[r2SCAN] Zr4HgF2 [P-3m1]: formation energy = -1.46 eV/atom
[r2SCAN] Nb2Al [I4/mmm], non-spin-polarized: modulus of elasticity in shear = 48 GPa, Young's modulus of elasticity = 131 GPa
[r2SCAN] CsTl(IO3)2 [R3m]: formation energy = -0.79 eV/atom
[a calculation of effective masses (r²SCAN on HSE06's structure, without spin-orbit coupling)] CdGeO3 ilmenite: direction-averaged hole mass = 3.03 m_e, electron density-of-states effective mass = 0.23 m_e, minimum directional electron effective mass = 0.22 m_e, m*_e along the heaviest axis = 0.24 m_e, vertical energy gap from the conduction band edge to the next band up = 4.32 eV, hole density-of-states effective mass = 11.10 m_e
[LDA] BaSrTi2O6 [Pmma], 2 + 2 superlattice: V/N = 12.0 A^3/atom
[r2SCAN] Na2TeO3 [P-3]: mass density = 4.06 g/cm^3, signed distance to the hull of all other phases (positive above) = 47 meV per atom, cohesive energy of the solid = 3.74 eV/atom
[r²SCAN+rVV10] Ra2BaI6 [P-3m1]: net spin moment = 0.00 Bohr magnetons per atom
[PBEsol] Er11Au3 [P21/m]: mass density = 11.15 g/cm^3, density of states at the Fermi level = 1.01 per eV per atom